DFT results

crystal  symmetry  theory  result
I4/mmm Bi2O2Se(112) on P42/n Ag4SiO4(111)  -  r²SCAN+rVV10  work of separation 1.03 J/m²; shortest distance across 2.19 Å; interface dipole -1.01 eV
PtGa8O8  Fm-3m  r2SCAN meta-GGA  energy above hull 1 meV/atom; cohesive energy 4.76 eV/atom; density 7.03 g/cm³; formation energy with spin-orbit coupling -1.753 eV/atom